Simulation summary

Q: What does DFT-PBEsol give for ScHfCoZn (P4mm) (FM ordering)?
A: The near-Fermi-level density of states (DOS, window half-width ≈ 0.4 eV) is 0.766 states/eV per atom and the electron spin polarization in an energy window around EF is -3.56 %.